Calculated properties

When RuNi2Cu in P-6m2 (+1% biaxial strain in the (11-20) plane) is calculated with DFT (r2SCAN), the strain perpendicular to the (11-20) plane is -0.769 %.